Measurements on Zn62Mg30Y8 (icosahedral quasicrystal) yield a Sommerfeld coefficient of 0.957 ×10⁻⁴ k_B/K per atom. By experiment, one obtains for Zn62Mg30Y8 (icosahedral quasicrystal (Bergman-type)) a Sommerfeld coefficient of 0.957 ×10⁻⁴ k_B/K per atom. By experiment, one obtains for Ni45Co5Mn36.5In13.5 (austenite (A phase), field-cooled at 12 T to retain A phase) a Sommerfeld coefficient of 4.1 ×10⁻⁴ k_B/K per atom. By experiment, one obtains for Al61.4Cu25.4Fe13.2 (icosahedral quasicrystal, Mackay-type) a Sommerfeld coefficient of 0.343 ×10⁻⁴ k_B/K per atom. Measurements on Al63.5Cu24.5Fe12 (3/2 approximant) yield a Sommerfeld coefficient of 0.35 ×10⁻⁴ k_B/K per atom. Measurements on Hf8Nb33Ta34Ti11Zr14 (Im-3m) yield a Sommerfeld coefficient of 10 ×10⁻⁴ k_B/K per atom. Measurements on Al70.5Pd21Re8.5 (icosahedral quasicrystal, Mackay-type) yield a Sommerfeld coefficient of 0.1 ×10⁻⁴ k_B/K per atom. By experiment, one obtains for Ni76.41Al23.59 (Pm-3m, Cu3Au type, zero field, linear C/T vs T^2 fit) a Sommerfeld coefficient of 9.71 ×10⁻⁴ k_B/K per atom.